First-principles data

When ScYAl2O6 (P-3m1) is calculated with SevenNet-l3i5+D3(BJ) (machine-learned potential), the cell volume V (10 atoms) is 111.1 Å³. We ran r²SCAN on In<sub>3</sub>HgZn<sub>2</sub>Ba<sub>6</sub> (Immm, no. 71) and found that its unit cell volume is 888.1 Å³, its number of formula units Z is 2 and its volume per atom is 37.00 Å³. When Ca2Zn16Al (R3m) is calculated with r²SCAN, the conventional cell volume (hexagonal axes) is 904.6 Å³ and the number of formula units Z is 3. We ran r²SCAN on anti-K2NiF4-type Bi<sub>2</sub>Ca<sub>4</sub>O and found that its cell volume is 371.7 Å³ and its number of atoms in the cell is 14. We ran r²SCAN on ZnCuS<sub>2</sub> (P-4m2, no. 115) and found that its unit cell volume (Z = 6) is 440.9 Å³. We ran rVV10 on CSe<sub>2</sub> (Cmce, no. 64) and found that its unit cell volume (Z = 4) is 333.3 Å³. We ran r2SCAN+D3(BJ) on Be2F3I (Cm) and found that its volume of the unit cell (Z = 2) is 224.3 Å³. We ran r²SCAN on Mg2Pd5Pb (P4/mmm) and found that its conventional cell volume is 131.1 Å³ and its number of atoms in the cell is 8. We ran r2SCAN+U+rVV10 on CrI<sub>2</sub>Br (C2/m, no. 12) and found that its cell volume V (16 atoms) is 518.4 Å³. We ran r2SCAN+rVV10 on RbThTe2Cl (P21/m) and found that its unit-cell volume is 401.4 Å³, its number of formula units Z is 2 and its volume per atom is 40.14 Å³. We ran HSE06 on Zn<sub>6</sub>S<sub>5</sub>Se (C222, no. 21) and found that its unit cell volume (24 atoms) is 491.2 Å³. When TlRb<sub>2</sub>PO<sub>4</sub> (Imm2, no. 44) is calculated with r2SCAN+D3(BJ)-ATM, the unit-cell volume is 297.6 Å³ and the number of formula units Z is 2. When Na<sub>4</sub>Si<sub>2</sub>S<sub>5</sub> (P-1, no. 2) is calculated with r²SCAN, the conventional cell volume is 468.8 Å³ and the number of atoms in the cell is 22. We ran r²SCAN on GaNiTi (P-62m, no. 189) and found that its volume of the unit cell is 122.6 Å³ and its number of atoms in the cell is 9. We ran PBEsol+SOC on AlAgPdHf (F-43m, no. 216) and found that its volume of the unit cell is 265.0 Å³ and its number of atoms in the cell is 16. We ran r2SCAN+rVV10 on PbO<sub>4</sub>H<sub>4</sub> (Cc, no. 9) and found that its unit cell volume is 324.4 Å³, its number of formula units Z is 4 and its volume per atom is 9.010 Å³. When HfTaVSi6 (P2) is calculated with WC, the unit cell volume is 128.8 Å³, the number of formula units Z is 1 and the volume per atom is 14.31 Å³. We ran r2SCAN+rVV10 on ReK<sub>6</sub>P<sub>4</sub> (P6<sub>3</sub>mc, no. 186) and found that its unit cell volume (22 atoms) is 680.0 Å³. When Mo<sub>3</sub>WS<sub>7</sub>Se (P3m1, no. 156) is calculated with HSE06+D3(BJ), the unit cell volume is 203.0 Å³ and the number of formula units Z is 1. When LuCuSi (P63/mmc) is calculated with HSE12s+SOC, the unit cell volume is 106.9 Å³, the number of atoms in the cell is 6 and the volume per atom is 17.81 Å³. When Ti<sub>7</sub>MgLa<sub>24</sub>O<sub>48</sub> (Cm, no. 8) is calculated with HSE06, the unit cell volume (Z = 2) is 2566 Å³. We ran PET-MAD-S 1.6+D3(BJ) (machine-learned potential) on tetragonal zircon BiVO4 (I41/amd) and found that its cell volume (24 atoms) is 338.9 Å³. When NbTiN<sub>3</sub> (Cmcm, no. 63) is calculated with r²SCAN, the volume of the unit cell is 198.6 Å³ and the number of formula units Z is 4. We ran r2SCAN+rVV10 on AgBiP2Se6 (R-3) and found that its unit cell volume (hexagonal axes) is 1540 Å³ and its number of atoms in the cell is 60.